* VZr2NbSi4 (Pmm2): DFT (PBE) volume of the conventional unit cell 132.4 Å³, number of atoms in the cell 8, volume per atom 16.55 Å³
* YPd4Au7 (P-1): DFT (r2SCAN) unit cell volume 206.9 Å³, number of formula units Z 1
* ScPO3 (R3m): SevenNet-0 (machine-learned potential) unit cell volume (hexagonal axes, Z = 3) 217.1 Å³
* Co2Ni8Pt5 (C2/m): DFT (r2SCAN) unit-cell volume (Z = 2) 375.0 Å³